Calculated properties

Y2Rh5B2 (Pbam) / r²SCAN / unit cell volume (18 atoms): 274.5 Å³
TaCoTe5 (Cmcm) / r²SCAN+rVV10 / unit-cell volume (Z = 4): 729.1 Å³
lithium aluminum telluride (I4/mcm) / SG4 / volume of the conventional unit cell: 404.4 Å³ / number of atoms in the cell: 16
Pt2AgCu (Fm-3m) / GGA-PBEsol / volume of the unit cell: 233.2 Å³ / number of formula units Z: 4
Sc2HgSe2Te2 (R3m) / LDA / cell volume (hexagonal axes, 21 atoms): 611.6 Å³
MnFeNiGa (F-43m) / HSE (remark: doubtful) / unit cell volume: 210.9 Å³ / number of atoms in the cell: 16
W2Mo2Si5Ge3 (I4mm) / HISS / conventional cell volume: 328.6 Å³ / number of atoms in the cell: 24
TiRu3B2 (Pnma) / r²SCAN / volume of the unit cell: 809.3 Å³ / number of formula units Z: 12 / volume per atom: 11.24 Å³
NbWMn4 (P63mc) / r²SCAN / cell volume (Z = 2): 168.2 Å³
ZrHfC2 (R3m) / r²SCAN+SOC / cell volume V (hexagonal axes): 387.3 Å³ / number of atoms in the cell: 24 / volume per atom: 16.14 Å³
Ca2AgGe (P4/mmm) / SevenNet-l3i5 (machine-learned potential) / unit cell volume: 99.56 Å³ / number of formula units Z: 1
GaAlP2 (Ima2) / GGA-PBE / volume of the conventional unit cell (32 atoms): 667.5 Å³ / volume per atom: 20.86 Å³
InTh5Te4 (Pmma) / optB88-vdW / cell volume V (20 atoms): 578.8 Å³
Ag4GeSb3 (Pm-3m) / GGA-PBEsol / unit cell volume (8 atoms): 176.4 Å³
alpha-ZrCr2 / revTPSS / volume of the conventional unit cell (24 atoms): 354.0 Å³
Heusler Pd2HfGa / revPBE / unit cell volume (Z = 4): 270.6 Å³
Sc8AlIn3Se4 (R-3m) / GGA-PBEsol / unit cell volume (hexagonal axes): 1028 Å³ / number of formula units Z: 3
Ti4CoAg (P4/mmm) / r²SCAN / unit cell volume: 94.56 Å³ / number of formula units Z: 1 / volume per atom: 15.76 Å³
Ni2Be5 (P6/mmm) / r²SCAN / unit cell volume: 58.94 Å³ / number of atoms in the cell: 7
InGaAlP3 (P3m1) / BLYP / cell volume V (Z = 1): 145.0 Å³
NiC2N2Se2 (C2/m) / LDA+U / unit-cell volume: 227.6 Å³ / number of atoms in the cell: 14 / volume per atom: 16.26 Å³
silver / PET-OMat-S (machine-learned potential) / cell volume V: 71.45 Å³ / number of atoms in the cell: 4 / volume per atom: 17.86 Å³
Ca2AuSi (Fm-3m) / HSE / unit-cell volume (16 atoms): 377.1 Å³
hessite (silver telluride) / r²SCAN / unit cell volume: 276.6 Å³ / number of atoms in the cell: 12
L12 NiPt3 / GGA-PBEsol (remark: not the ground state) / cell volume: 56.05 Å³ / number of formula units Z: 1
GeSiO4 (Cmmm) / rigid-ion Morse (force field) / unit-cell volume: 106.4 Å³ / number of formula units Z: 2
Si3(NH3)Cl11N (P1) / r²SCAN+D4 / unit cell volume (19 atoms): 431.9 Å³
La2Cu (P-3m1) / GGA-PBEsol / cell volume V: 84.06 Å³ / number of formula units Z: 1
D023 HfAl3 (I4/mmm) / PET-OMat-S (machine-learned potential) / unit-cell volume: 274.5 Å³ / number of formula units Z: 4 / volume per atom: 17.16 Å³
La6RhZn5 (Immm) / r²SCAN / unit cell volume: 619.0 Å³ / number of formula units Z: 2
Hf2Zr3N4 (P-3m1) / r²SCAN / volume of the conventional unit cell (9 atoms): 118.7 Å³
rubidium hexafluorotitanate (P-3m1) / GGA-PBEsol / unit cell volume (Z = 1): 143.5 Å³